Computed values

Mg3NbPt12 intermetallic in P4/mmm, #123 was studied in r2SCAN, where its absorptive part of the interband relative permittivity at 0.5 eV equals 52, its absorptive part of the interband relative permittivity at 0.75 eV equals 49, its absorptive part of the interband relative permittivity at 1 eV equals 45, its absorptive part of the interband relative permittivity at 1.25 eV equals 36, its absorptive part of the interband relative permittivity at 1.5 eV equals 35 and its absorptive part of the interband relative permittivity at 2 eV equals 35.
Zr4Ni3Pd intermetallic in Pmm2, #25 was studied in r2SCAN, where its absorptive part of the interband relative permittivity at 3 eV equals 17 and its absorptive part of the interband relative permittivity at 5 eV equals 9.8.
Pd7Bi2Se2 in C2/m was studied in r2SCAN, where its absorptive part of the interband relative permittivity at 0.5 eV equals 53, its absorptive part of the interband relative permittivity at 0.75 eV equals 35, its absorptive part of the interband relative permittivity at 1 eV equals 30, its absorptive part of the interband relative permittivity at 1.25 eV equals 27, its absorptive part of the interband relative permittivity at 1.5 eV equals 24 and its absorptive part of the interband relative permittivity at 2 eV equals 19.
Ta4C2N in R-3m, #166 was studied in r2SCAN, where its absorptive part of the interband relative permittivity at 0.5 eV equals 54, its absorptive part of the interband relative permittivity at 0.75 eV equals 33, its absorptive part of the interband relative permittivity at 1 eV equals 30, its absorptive part of the interband relative permittivity at 1.25 eV equals 25, its absorptive part of the interband relative permittivity at 1.5 eV equals 20 and its absorptive part of the interband relative permittivity at 2 eV equals 22.
TiCoRuZn intermetallic in P4mm, #99 was studied in r2SCAN, where its absorptive part of the interband relative permittivity at 3 eV equals 26 and its absorptive part of the interband relative permittivity at 5 eV equals 10.
Within r2SCAN, La4MgAg5 in P4/mmm is found to have an absorptive part of the interband relative permittivity at 3 eV of 7.1 and an absorptive part of the interband relative permittivity at 5 eV of 4.6.
aluminum chromium oxide (AlCrO4) in Cmmm, #65 was studied in r2SCAN+U, where its absorptive part of the interband relative permittivity at 3 eV equals 4.9 and its absorptive part of the interband relative permittivity at 5 eV equals 3.8.
Within r2SCAN, lanthanum ruthenium gallium germanide (La3RuGa3Ge2) in P-62m, #189 is found to have an absorptive part of the interband relative permittivity at 0.5 eV of 19, an absorptive part of the interband relative permittivity at 0.75 eV of 19, an absorptive part of the interband relative permittivity at 1 eV of 18, an absorptive part of the interband relative permittivity at 1.25 eV of 22, an absorptive part of the interband relative permittivity at 1.5 eV of 20 and an absorptive part of the interband relative permittivity at 2 eV of 24.
Within r2SCAN, La2RhIrGa4 intermetallic in Amm2, #38 is found to have an absorptive part of the interband relative permittivity at 0.5 eV of 61, an absorptive part of the interband relative permittivity at 0.75 eV of 34, an absorptive part of the interband relative permittivity at 1 eV of 28, an absorptive part of the interband relative permittivity at 1.25 eV of 26, an absorptive part of the interband relative permittivity at 1.5 eV of 25 and an absorptive part of the interband relative permittivity at 2 eV of 20.
PdPtZn4 intermetallic in C2/m, #12 was studied in r2SCAN, where its absorptive part of the interband relative permittivity at 0.5 eV equals 41, its absorptive part of the interband relative permittivity at 0.75 eV equals 19, its absorptive part of the interband relative permittivity at 1 eV equals 21, its absorptive part of the interband relative permittivity at 1.25 eV equals 15, its absorptive part of the interband relative permittivity at 1.5 eV equals 11 and its absorptive part of the interband relative permittivity at 2 eV equals 7.8.
HfZr3Bi4 intermetallic in Pmmn, #59 was studied in r2SCAN+rVV10, where its absorptive part of the interband relative permittivity at 3 eV equals 14 and its absorptive part of the interband relative permittivity at 5 eV equals 11.
Within r2SCAN, yttrium tantalum cobalt boride (YTaCo4B4) in P4/mmm, #123 is found to have an absorptive part of the interband relative permittivity at 3 eV of 13 and an absorptive part of the interband relative permittivity at 5 eV of 8.5.
Within r2SCAN, CaScMg2 intermetallic in P4/mmm, #123 is found to have an absorptive part of the interband relative permittivity at 3 eV of 7.3 and an absorptive part of the interband relative permittivity at 5 eV of 3.9.
Within r2SCAN, Ti2NiPtCu2Al2 in P-4m2 is found to have an absorptive part of the interband relative permittivity at 3 eV of 12 and an absorptive part of the interband relative permittivity at 5 eV of 11.
Sc3Sn in P63/mmc was studied in r2SCAN, where its absorptive part of the interband relative permittivity at 3 eV equals 9.2 and its absorptive part of the interband relative permittivity at 5 eV equals 9.2.
Within r2SCAN, La3Ir2 intermetallic in P-3m1, #164 is found to have an absorptive part of the interband relative permittivity at 0.5 eV of 49, an absorptive part of the interband relative permittivity at 0.75 eV of 38, an absorptive part of the interband relative permittivity at 1 eV of 30, an absorptive part of the interband relative permittivity at 1.25 eV of 14, an absorptive part of the interband relative permittivity at 1.5 eV of 9.5 and an absorptive part of the interband relative permittivity at 2 eV of 13.
Within r2SCAN, ZrTa2Mn3 intermetallic in P4/mmm, #123 is found to have an absorptive part of the interband relative permittivity at 3 eV of 27 and an absorptive part of the interband relative permittivity at 5 eV of 13.
Within r2SCAN+rVV10, BaCu2AlSe4 in I222 is found to have an absorptive part of the interband relative permittivity at 0.5 eV of 7.3, an absorptive part of the interband relative permittivity at 0.75 eV of 9.9, an absorptive part of the interband relative permittivity at 1 eV of 6.0, an absorptive part of the interband relative permittivity at 1.25 eV of 4.6, an absorptive part of the interband relative permittivity at 1.5 eV of 2.3 and an absorptive part of the interband relative permittivity at 2 eV of 1.1.
TlCuZrTe2S in Cmcm, #63 was studied in r2SCAN+rVV10, where its absorptive part of the interband relative permittivity at 0.5 eV equals 17, its absorptive part of the interband relative permittivity at 0.75 eV equals 8.8, its absorptive part of the interband relative permittivity at 1 eV equals 4.4, its absorptive part of the interband relative permittivity at 1.25 eV equals 3.8, its absorptive part of the interband relative permittivity at 1.5 eV equals 6.8 and its absorptive part of the interband relative permittivity at 2 eV equals 14.
MgZr4Rh intermetallic in P4/mmm, #123 was studied in r2SCAN, where its absorptive part of the interband relative permittivity at 0.5 eV equals 55, its absorptive part of the interband relative permittivity at 0.75 eV equals 50, its absorptive part of the interband relative permittivity at 1 eV equals 45, its absorptive part of the interband relative permittivity at 1.25 eV equals 36, its absorptive part of the interband relative permittivity at 1.5 eV equals 27 and its absorptive part of the interband relative permittivity at 2 eV equals 26.
Within r2SCAN, Ir2FeGa intermetallic in P4/mmm, #123 is found to have an absorptive part of the interband relative permittivity at 3 eV of 23 and an absorptive part of the interband relative permittivity at 5 eV of 8.6.
Ca3CuIn3Sn2 intermetallic in P-62m, #189 was studied in r2SCAN, where its absorptive part of the interband relative permittivity at 3 eV equals 14 and its absorptive part of the interband relative permittivity at 5 eV equals 4.7.
Within r2SCAN, strontium palladium silicide (SrPd4Si2) in P42/mnm, #136 is found to have an absorptive part of the interband relative permittivity at 3 eV of 8.5 and an absorptive part of the interband relative permittivity at 5 eV of 5.3.
strontium rhodium copper germanide (Sr2RhCu3Ge4) in P-4m2, #115 was studied in r2SCAN, where its absorptive part of the interband relative permittivity at 0.5 eV equals 61, its absorptive part of the interband relative permittivity at 0.75 eV equals 38, its absorptive part of the interband relative permittivity at 1 eV equals 40, its absorptive part of the interband relative permittivity at 1.25 eV equals 30, its absorptive part of the interband relative permittivity at 1.5 eV equals 18 and its absorptive part of the interband relative permittivity at 2 eV equals 10.
lanthanum cobalt germanide (LaCoGe3) in I4mm, #107 was studied in r2SCAN, where its absorptive part of the interband relative permittivity at 0.5 eV equals 45, its absorptive part of the interband relative permittivity at 0.75 eV equals 31, its absorptive part of the interband relative permittivity at 1 eV equals 18, its absorptive part of the interband relative permittivity at 1.25 eV equals 39, its absorptive part of the interband relative permittivity at 1.5 eV equals 33 and its absorptive part of the interband relative permittivity at 2 eV equals 28.
TiSbSe4 in C2/m, #12 was studied in r2SCAN+rVV10, where its absorptive part of the interband relative permittivity at 0.5 eV equals 1.5, its absorptive part of the interband relative permittivity at 0.75 eV equals 4.5, its absorptive part of the interband relative permittivity at 1 eV equals 13, its absorptive part of the interband relative permittivity at 1.25 eV equals 16, its absorptive part of the interband relative permittivity at 1.5 eV equals 9.4 and its absorptive part of the interband relative permittivity at 2 eV equals 7.8.
Within r2SCAN, AgAuZn4 intermetallic in C2/m, #12 is found to have an absorptive part of the interband relative permittivity at 3 eV of 13 and an absorptive part of the interband relative permittivity at 5 eV of 3.1.
RhPt2Al4 intermetallic in R-3m, #166 was studied in r2SCAN, where its absorptive part of the interband relative permittivity at 3 eV equals 7.0 and its absorptive part of the interband relative permittivity at 5 eV equals 8.0.
Within r2SCAN, Sr2AuGe in P4/mmm is found to have an absorptive part of the interband relative permittivity at 0.5 eV of 20, an absorptive part of the interband relative permittivity at 0.75 eV of 32, an absorptive part of the interband relative permittivity at 1 eV of 31, an absorptive part of the interband relative permittivity at 1.25 eV of 27, an absorptive part of the interband relative permittivity at 1.5 eV of 22 and an absorptive part of the interband relative permittivity at 2 eV of 9.1.
Within r2SCAN+rVV10, Cu2GeTe2 in C2/c, #15 is found to have an absorptive part of the interband relative permittivity at 0.5 eV of 0.10, an absorptive part of the interband relative permittivity at 0.75 eV of 10, an absorptive part of the interband relative permittivity at 1 eV of 22, an absorptive part of the interband relative permittivity at 1.25 eV of 28, an absorptive part of the interband relative permittivity at 1.5 eV of 28 and an absorptive part of the interband relative permittivity at 2 eV of 18.
Within r2SCAN, AgAu6Zn5 in Cmmm is found to have an absorptive part of the interband relative permittivity at 3 eV of 8.1 and an absorptive part of the interband relative permittivity at 5 eV of 3.9.
strontium magnesium iron oxide (Sr4MgFe3O12) in Im-3m, #229 was studied in r2SCAN+U, where its absorptive part of the interband relative permittivity at 0.5 eV equals 15, its absorptive part of the interband relative permittivity at 0.75 eV equals 5.9, its absorptive part of the interband relative permittivity at 1 eV equals 3.3, its absorptive part of the interband relative permittivity at 1.25 eV equals 2.9, its absorptive part of the interband relative permittivity at 1.5 eV equals 2.7 and its absorptive part of the interband relative permittivity at 2 eV equals 3.1.